Formula  Symmetry  Theory  Result  observed
N1 Rh2 Zr4  Fd-3m  r2SCAN meta-GGA  shear modulus 66.0 GPa; Young's modulus 176 GPa; Poisson ratio 0.33; density 8.16 g/cm³; hydrostatic bulk modulus 176 GPa; universal anisotropy index 0.14  -
Cu3 Y2 Zn14  R-3m  r2SCAN meta-GGA  shear modulus 57 GPa; Young's modulus 145 GPa  -
Al2 Th3  P4/mbm  r2SCAN meta-GGA  shear modulus 35.8 GPa; Young's modulus 91.1 GPa; Poisson ratio 0.27; density 9.05 g/cm³; hydrostatic bulk modulus 64.0 GPa; universal anisotropy index 0.84  density 8.945 g/cm³ (X-ray density)
MnVF7  C2/m  r2SCAN+U  shear modulus 18 GPa; Young's modulus 44 GPa  -
ZrRh4Zn2Al  P4/mmm  r2SCAN meta-GGA  shear modulus 87.0 GPa; Young's modulus 228 GPa; Poisson ratio 0.31; density 9.62 g/cm³; hydrostatic bulk modulus 198 GPa; universal anisotropy index 0.17  -
Bi2 Ni1 O8 Te1  Cmmm  r2SCAN+U  shear modulus 60.3 GPa; Young's modulus 160 GPa; Poisson ratio 0.32; density 7.67 g/cm³; hydrostatic bulk modulus 150 GPa; universal anisotropy index 2.3  -
O6 Sn1 Te1 Zn1  P321  r2SCAN meta-GGA  shear modulus 65.3 GPa; Young's modulus 172 GPa; Poisson ratio 0.32; density 6.51 g/cm³; hydrostatic bulk modulus 157 GPa; universal anisotropy index 0.36  -
Ge1 Hf1 Te4  Cmc21  r2SCAN+D4  shear modulus 19 GPa; Young's modulus 46 GPa  -
ordered TaNiGe0.5Si0.5  Pmc21  r2SCAN meta-GGA  shear modulus 95.7 GPa; Young's modulus 252 GPa; Poisson ratio 0.32; density 11.8 g/cm³; hydrostatic bulk modulus 227 GPa; universal anisotropy index 0.40  -
Sn1 Zr5  Cmmm  r2SCAN meta-GGA  shear modulus 40.6 GPa; Young's modulus 107 GPa; Poisson ratio 0.32; density 7.00 g/cm³; hydrostatic bulk modulus 97.8 GPa; universal anisotropy index 1.7  -
Ga5 Mo1  R-3c  r2SCAN meta-GGA  shear modulus 61.2 GPa; Young's modulus 155 GPa; Poisson ratio 0.26; density 7.80 g/cm³; hydrostatic bulk modulus 103 GPa; universal anisotropy index 0.45  -
Ca2 O6 Pt1 Ru1  C2/m  r2SCAN meta-GGA  shear modulus 57.0 GPa; Young's modulus 155 GPa; Poisson ratio 0.36; density 6.74 g/cm³; hydrostatic bulk modulus 184 GPa; universal anisotropy index 1.7  -
Ir1 Pd1 Zr4  Cmmm  r2SCAN meta-GGA  shear modulus 56.5 GPa; Young's modulus 150 GPa; Poisson ratio 0.33; density 9.36 g/cm³; hydrostatic bulk modulus 143 GPa; universal anisotropy index 0.23  -
Ga3 Mg12 Zn1  P4/mmm  r2SCAN meta-GGA  shear modulus 25.9 GPa; Young's modulus 65.7 GPa; Poisson ratio 0.27; density 2.94 g/cm³; hydrostatic bulk modulus 47.1 GPa; universal anisotropy index 0.24  -
B1 Li1 Pt3  P-62m  r2SCAN meta-GGA  shear modulus 53.0 GPa; Young's modulus 146 GPa; Poisson ratio 0.38; density 14.5 g/cm³; hydrostatic bulk modulus 194 GPa; universal anisotropy index 2.1  -
Ba2 O7 Ta2  Cmcm  r2SCAN meta-GGA  shear modulus 67.3 GPa; Young's modulus 167 GPa; Poisson ratio 0.24; density 7.64 g/cm³; hydrostatic bulk modulus 93.8 GPa; universal anisotropy index 1.5  -
Ni1 Rh1 Sn2  Pnnm  r2SCAN meta-GGA  shear modulus 48.5 GPa; Young's modulus 130 GPa; Poisson ratio 0.34; density 9.11 g/cm³; hydrostatic bulk modulus 135 GPa; universal anisotropy index 1.8  -
Ir4 O19 Sr7  P-1  r2SCAN meta-GGA  shear modulus 56.7 GPa; Young's modulus 145 GPa; Poisson ratio 0.28; density 7.13 g/cm³; hydrostatic bulk modulus 107 GPa; universal anisotropy index 0.10  -
Fe4 Ga1 Pt3  I4/mmm  r2SCAN meta-GGA  shear modulus 83 GPa; Young's modulus 220 GPa  -
Ir2 La1 Ti2  I4/mmm  r2SCAN meta-GGA  shear modulus 32 GPa; Young's modulus 89 GPa  -
perovskite YTiO3  Pnma  r2SCAN meta-GGA  shear modulus 84 GPa; Young's modulus 219 GPa  -
La8P3Te3S  R-3m  r2SCAN+rVV10  shear modulus 34.5 GPa; Young's modulus 87.5 GPa; Poisson ratio 0.27; density 5.68 g/cm³; hydrostatic bulk modulus 63.1 GPa; universal anisotropy index 1.6  -
Li4Mg24Zn8Hf3O40  P1  r2SCAN meta-GGA  shear modulus 96 GPa; Young's modulus 240 GPa  -
B2 Ir1 O6 Sc1  R-3  r2SCAN meta-GGA  shear modulus 87 GPa; Young's modulus 228 GPa  -
Dy2 Ge5 Rh3  Ibam  r2SCAN meta-GGA  shear modulus 42.0 GPa; Young's modulus 114 GPa; Poisson ratio 0.36; density 9.39 g/cm³; hydrostatic bulk modulus 137 GPa; universal anisotropy index 1.6  -
ordered CdSn0.5Si0.5As2  I-4  r2SCAN+rVV10  shear modulus 29 GPa; Young's modulus 76 GPa  -
NaCd3O4  Pm-3m  r2SCAN meta-GGA  shear modulus 50 GPa; Young's modulus 132 GPa  -
As1 Mn1 O1 Sc1  P4/nmm  r2SCAN meta-GGA  shear modulus 25.1 GPa; Young's modulus 68.5 GPa; Poisson ratio 0.37; density 5.14 g/cm³; hydrostatic bulk modulus 83.8 GPa; universal anisotropy index 7.5  -
Bi1 Ge11 Sc16  P-4  r2SCAN meta-GGA  shear modulus 51 GPa; Young's modulus 128 GPa  -
As2 Ba2 Mn1  Ibam  r2SCAN+rVV10  shear modulus 20.5 GPa; Young's modulus 52.9 GPa; Poisson ratio 0.29; density 5.23 g/cm³; hydrostatic bulk modulus 42.8 GPa; universal anisotropy index 0.39  -
Ge5 Nb19  Pmmm  r2SCAN meta-GGA  shear modulus 70 GPa; Young's modulus 186 GPa  -
TiCl4  P21/c  r2SCAN+rVV10  shear modulus 5.4 GPa; Young's modulus 13.3 GPa; Poisson ratio 0.23; density 2.20 g/cm³; hydrostatic bulk modulus 8.3 GPa; universal anisotropy index 0.07  density 2.06 g/cm³ (solid, below melting point)